According to MS2, CsSbSe2 (space group P21/c) has a unit cell dimension a of 7.706 angstrom, a b-axis lattice constant of 10.383 angstrom, a unit-cell parameter c of 7.481 angstrom and a β angle of 102.62 deg.
According to DFT (r2SCAN), Yb₇Ni₄InGe₁₂ (space group P4/m) has an imaginary part of the interband dielectric function at 0.5 eV of 56, an imaginary part of the interband dielectric function at 0.75 eV of 37, an imaginary part of the interband dielectric function at 1 eV of 25, an imaginary part of the interband dielectric function at 1.25 eV of 26, an imaginary part of the interband dielectric function at 1.5 eV of 23 and an imaginary part of the interband dielectric function at 2 eV of 21.
At the DFT (r2SCAN) level, La₈RhIr₅ (space group I4̄) shows a formation energy from the elements of -0.76 eV per atom.
According to DFT-PBEsol, BeHgZn₃S₅ (space group R3m) has a lowest optical phonon frequency at Γ (imaginary shown as negative) of 26.64 cm⁻¹.
At the DFT (r2SCAN) level, MnCoPdAl (space group F4̄3m) shows a wavelength at the reflectance minimum of 440 nm and a reflectivity at the dip wavelength of 38 %.
According to r2SCAN with spin–orbit coupling, PdV₂O₆ (space group C2/c) has a spin-splitting energy ΔE (VB) of 0.00 meV, a spin-splitting parameter α of the valence band of 0.00 eV Å, a SOC-induced conduction-band spin splitting of 0.00 meV and a conduction band spin splitting parameter αc of 0.00 eV Å.
At the r2SCAN+rVV10 level, Cmcm Gd3NbO7(010) on C2/c BiVO4(010) shows a work of separation per unit area of 1.31 J/m², a shortest film–substrate distance of 2.06 angstrom and an interfacial dipole of -0.149 eV.
According to r2SCAN+rVV10, Bi₃Te₄O₁₀Cl₅ (space group C2/m) has an average volume of bismuth atoms by Bader partitioning of 18.3 Å³, an average volume of tellurium atoms by Bader partitioning of 17.8 Å³, an average volume of chlorine atoms by Bader partitioning of 28.3 Å³ and an average volume of oxygen atoms by Bader partitioning of 13.8 Å³.